DFT results

When Mo4O15Y2 (space group P21/c, monoclinic) is calculated with r2SCAN, the CBM effective mass is 4.60 m0.
We ran r2SCAN on Cs2KRbSe4Te2 (space group Cm, monoclinic) and found that its CBM effective mass is 0.54 m0.
When K2Ga2As3 (space group P21/c) (+2.25% uniaxial strain along [100], other dimensions held) is calculated with HSE06, the CBM effective mass is 0.18 m0.
When AuSeTl (space group Cmcm, orthorhombic) (on the lattice of KAuSe) is calculated with BEEF-vdW, the CBM effective mass is 0.32 m0.
When CClN (space group I4mm, tetragonal) (at 4.5 GPa) is calculated with r2SCAN, the CBM effective mass is 1.08 m0.
When AmI6NaRb2 (space group R-3m, rhombohedral) is calculated with r2SCAN+rVV10, the CBM effective mass is 2.50 m0.
When GaInS2 (space group P21/m, monoclinic) is calculated with r2SCAN+rVV10, the CBM effective mass is 0.36 m0.
When Li2NpTe4Y (space group P2/m, monoclinic) is calculated with r2SCAN+rVV10, the CBM effective mass is 0.42 m0.
We ran r2SCAN+rVV10 on C14H19NO2 (space group P21, monoclinic) and found that its CBM effective mass is 4.40 m0.
We ran r2SCAN on RbKCu4Cl4I2 (space group Pm) (+4.5% biaxial strain in the (100) plane, other dimensions held) and found that its CBM effective mass is 0.40 m0.
We ran r2SCAN on KNa2SbF6 (space group R3) and found that its CBM effective mass is 1.10 m0.
When CaV2O4 (space group P1) is calculated with r2SCAN+U, the CBM effective mass is 21.00 m0.